First-principles data

crystal, space group, case, method, remark, result
Hf4S3Se5, Pm, "bismuth on the selenium site (site 2 of 5), 1 of 10 replaced", DFT-LDA, -, calculated occupied-unoccupied gap 0.000 eV
Na2NiFeF7, Imma, "Co substituting for Ni, 1 in 4", GGA-PBEsol, not the ground state, calculated occupied-unoccupied gap 0.026 eV
SrLaAgSSe2, Cmcm, "As substituting for Se, 1 in 12", HSE, -, calculated occupied-unoccupied gap 0.000 eV
NaMgCuF6, P312, "neutral Cu interstitial, 27-atom cell", HISS, -, calculated occupied-unoccupied gap 2.496 eV; total spin magnetic moment of the cell 5 μ_B; largest on-site spin moment 1.309 μ_B
tetragonal PbTiO3, P4mm, "germanium on the oxygen site (1-fold site), 1 of 18 replaced", GGA-PBEsol, -, calculated occupied-unoccupied gap 0.067 eV
InGaAl2N4, P-42c, "magnesium on the indium site, 1 of 4 replaced", PBE0, -, calculated occupied-unoccupied gap 0.000 eV; total spin magnetic moment of the cell 1 μ_B; largest on-site spin moment 0.215 μ_B